Computed values

At the HISS level, YInPt2O7 in Imma shows a theoretical smallest direct gap of 4.662 eV.
According to DFT-r2SCAN, KReF5 in C2/c has an average electron effective mass of 1.70 m0.
According to DFT-r2SCAN, Ni2B in Pnma, No. 62 has a ħω_p (intraband, unscreened) of 3.90 eV, a smallest principal Drude plasma energy ħω_p of 3.49 eV, a lowest-energy plasmon of 9.75 eV, a −ε1/ε2 at 633 nm of 0.10, an αs (opaque sample) of 41 % and a luminous transmittance T_lum for a 10 nm thin film of 25 %.
At the r2SCAN+U level, LiMnPO4(011) surface in Cmcm, No. 63 (outermost layer Li, subsurface 4 O, P and 2 Mn) shows a local magnetic moment of the topmost Mn atoms of 4.11 μB.
At the DFT-r2SCAN level, LiCuZn6 in Pmm2, No. 25 shows a N_3d(EF) of Cu in states/(eV·Cu atom) of 0.063 and a N_3d(EF) of Zn in states/(eV·Zn atom) of 0.005.
According to r2SCAN+rVV10, BNH2Br2 in Cmc2_1, No. 36 has a Vzz at the B nucleus of -0.51 ×10²¹ V/m², a quadrupole asymmetry parameter for boron of 0.78, an abs(CQ) for B of 0.503 MHz, a position of the highest-frequency peak in the boron NQR spectrum of 0.276 MHz, a Vzz at the N nucleus of 1.10 ×10²¹ V/m² and a quadrupole asymmetry parameter for nitrogen of 0.93.
At the DFT-r2SCAN level, La3Ir2CuIn3 in P-62m, No. 189 shows a Vzz at the La nucleus of -10.1 ×10²¹ V/m², an abs(CQ) for La of 50.2 MHz, a position of the highest-frequency peak in the lanthanum NQR spectrum of 10.7 MHz, a Vzz at the Cu nucleus of 0.70 ×10²¹ V/m² and a quadrupole asymmetry parameter for copper of 0.00.
According to r2SCAN+SOC, electron transport in BaSnGe3O9 in P-6c2, No. 188 has a Seebeck coefficient (1e+18 cm⁻³ doping, 600 K) of -462 μV K⁻¹, a Seebeck coefficient (1e+19 cm⁻³ doping, 600 K) of -268 μV K⁻¹ and a Seebeck coefficient (1e+20 cm⁻³ doping, 600 K) of -102 μV K⁻¹.
According to DFT-PBEsol, Fe2PdPt6 in C2/m, No. 12 has a magnetic moment per atom of 0.88 μB per atom.
At the r2SCAN+rVV10 level, Sc3InO2 in Pmmn, No. 59 shows a magnetic moment per atom of 0.00 μB per atom.
According to DFT-HSE06, Pd2P(111) surface in Fm-3m, No. 225 (film thickness 19.6 Å) has a work function of 4.35 eV.
According to DFT-r2SCAN, MgNiAl in Pnma, No. 62 (remark: metallic, and in good metals electrons carry most of the heat) has a bulk/shear modulus ratio of 2.97, a compressional wave velocity of 5.80 km s⁻¹, a transverse acoustic velocity of 2.80 km s⁻¹, a Debye velocity of 3.14 km s⁻¹, a Debye temperature (ΘD) of 379 K and a theoretical minimum κL of 1.0 W/m·K.
At the PBE0 level, 1T-CrTe2 shows a formation energy of -0.34 eV atom⁻¹.
According to DFT-r2SCAN, Fr2LaF6 in P-62m has a density of states at the Fermi energy including spin-orbit interaction of 1.03 per eV per atom.
At the r2SCAN+rVV10 level, AlSbSe4 in C2/m, No. 12 shows an average volume of aluminum atoms by Bader partitioning of 5.5 Å^3, an average volume of antimony atoms by Bader partitioning of 17.6 Å^3 and an average volume of selenium atoms by Bader partitioning of 31.0 Å^3.
According to r2SCAN+rVV10, C24H32CuN4O6 in P-1, No. 2 has an E above hull of 126 meV/atom, an E_coh of 4.77 eV atom⁻¹ and a density of 1.51 g/cc.
According to DFT-r2SCAN, TiGe3O8 in Immm, No. 71 has a formation energy of -2.16 eV atom⁻¹.
According to DFT-r2SCAN, La3ThN4 in Cmmm, No. 65 has an optical dielectric constant (real part, 633 nm) of 5.2 and an ε2 at 633 nm of 1.9.
According to DFT-r2SCAN, Ba3Rh4Zn2 in C2/m, No. 12 has a stiffness coefficient c11 of 87.5 GPa, a stiffness coefficient c12 of 30.3 GPa, a stiffness coefficient c13 of 41.7 GPa, a stiffness coefficient c22 of 130 GPa, a stiffness coefficient c23 of 45.6 GPa and a stiffness coefficient c33 of 80.2 GPa.
According to r2SCAN+rVV10, BaZrTe3 in Pnma, No. 62 has a theoretical hydrostatic deformation potential of the lowest direct gap (dE/d ln V) of -2.06 eV and a modulus of hydrostatic compression of 38.2 GPa.
At the DFT-PBEsol level, Ca3NF3 in P2_1/m, No. 11 shows an average electron effective mass of 0.53 m0.
At the DFT-r2SCAN level, Nb4B2SnAs in P-6m2, No. 187 shows a volume per atom of 15.7 Å3/atom.
According to r2SCAN with HSE06 band edges, Cr on Zr's site in Bi2ZnZrO6 in R3 has an emission FWHM at 300 K for electron capture in charge state 0 of 0.66 eV.
At the DFT-r2SCAN level, Cu3In in I4/mmm, No. 139 shows a formation energy of 0.01 eV atom⁻¹.